Computed values

| compound | case | functional | mean lattice thermal conductivity at 300 K by the Boltzmann equation in r2SCAN [W/(m K)] | lattice thermal conductivity in its worst direction at 300 K by the Boltzmann equation in r2SCAN [W/(m K)] | ratio of the best direction's lattice thermal conductivity to the worst's at 300 K by the Boltzmann equation in r2SCAN | mean width of the phonons, as a share of their frequency, at 300 K by the Boltzmann equation in r2SCAN [%] | share of the lattice thermal conductivity that is tunnelling between modes at 300 K by the Boltzmann equation in r2SCAN [%] | mean lattice thermal conductivity in r2SCAN at 300 K in grains of 20 nm [W/(m K)] |
|---|---|---|---|---|---|---|---|---|
| alpha-NaAlO2 | temperature: 300, grain: 20 | Boltzmann equation in r2SCAN | 23.00 | 13.28 | 2.10 | 1.06 | 1.03 | 11.7 |